Calculated properties

formula	space group	theory	formation energy [eV/atom]
Sn2AsI	R-3m	OFR2	-0.24
Cs3Ca2CuCl9	C2/m	r2SCAN+rVV10	-2.26
Zr4Ti4CdAg3	I4mm	rVV10	-0.06
ZrNiIn2	Cmcm	r2SCAN	-0.33